## Cl2O (dichlorine oxide) (I41/amd, tetragonal)
rev-vdW-DF2 results
magnetic moment per formula unit: 0.00 μB

## TiH (Fm-3m)
r2SCAN results
magnetic moment per formula unit: 0.00 μB

## Hf1 N4 V1 Zr2 (Cm, monoclinic)
r2SCAN results
magnetic moment per formula unit: 0.00 μB

## Al1 B1 Be1 (F-43m, cubic)
r2SCAN results
magnetic moment per formula unit: 0.00 μB

## BaNi2V2O8 (R-3)
r2SCAN+U results
magnetic moment per formula unit: 0.00 μB

## Sc7Os2Te2 (Imm2)
r2SCAN results
magnetic moment per formula unit: 0.00 μB

## CrB-type strontium monosilicide
r2SCAN+rVV10 results
magnetic moment per formula unit: 0.00 μB

## SbVO3F (P21/c)
r2SCAN results
remark: another spin order may be lower
magnetic moment per formula unit: 1.00 μB

## Al1 Mn3 (Fm-3m, cubic)
LDA results
remark: not the ground state
magnetic moment per formula unit: 0.04 μB

## Al1 As1 Si1 (P3m1, trigonal)
r2SCAN results
magnetic moment per formula unit: 0.00 μB

## Ir3 Mn1 (Pm-3m, cubic)
OFR2 results
remark: other calculations of this phase find no net moment
magnetic moment per formula unit: 2.14 μB

## Ca2BiNbO6 (R3)
r2SCAN results
magnetic moment per formula unit: 0.00 μB